Computed values

* Rb2BiH in Pnma: r²SCAN unit-cell volume 616.0 Å³, number of atoms in the cell 16